Computed values

According to LDA, ordered Al0.75Ga0.25P (space group P-43m, no. 215) has a theoretical band gap of 1.47 eV.
At the HSE06 level, BLiTe2 (space group I-42d, no. 122) shows a theoretical band gap of 1.85 eV.
At the r²SCAN+rVV10 level, LiAlH4 (space group P21/c) shows a theoretical band gap of 4.15 eV.
According to r²SCAN+U, CoF6Na2 (space group P-31m, no. 162) has a theoretical band gap of 2.19 eV.
At the HSE06 level, laitakarite (Bi4Se3) shows a theoretical band gap of 0.00 eV.
At the HSE06 level, CaK2Si4 (space group R3m, no. 160) shows a theoretical band gap of 1.67 eV.
At the r²SCAN level, CaLiSn (space group P-6m2, no. 187) shows a theoretical band gap of 0.00 eV.
According to HSE06, AgCuHgI4 (space group I-4, no. 82) has a theoretical band gap of 1.99 eV.
At the PBEsol level, CMoNbSi (space group P-6m2, no. 187) shows a theoretical band gap of 0.00 eV.
At the HSE06 level, CsTlGe2I6 (space group R3) shows a theoretical band gap of 1.37 eV.
According to PBEsol, C2GeMo (space group R3m, no. 160) (on the lattice of MoSiC2) has a theoretical band gap of 0.00 eV.
According to r²SCAN, LuGa2 (space group Imma) has a theoretical band gap of 0.00 eV.
According to PBEsol, Co3Mn (space group R-3m, no. 166) has a theoretical band gap of 0.00 eV.
According to HSE06, RbInClF3 (space group Cmcm) has a theoretical band gap of 5.33 eV.
At the HSE06 level, ordered K0.5Na0.5AlTe2 (space group I-4, no. 82) shows a theoretical band gap of 2.69 eV.
At the HSE06 level, CaSc2ZrO6 (space group P21/c) shows a theoretical band gap of 4.87 eV.